Computed values

BEEF-vdW predicts that ordered ZrPtTe1.5Se2.5 (space group Pm, no. 6) has a unit cell volume (12 atoms) of 337.1 Å³ and a volume per atom of 28.09 Å³.
r2SCAN-L predicts that ordered In0.5Al0.5As0.5Sb0.5 (space group Pmm2, no. 25) has a unit cell volume (4 atoms) of 115.0 Å³ and a volume per atom of 28.75 Å³.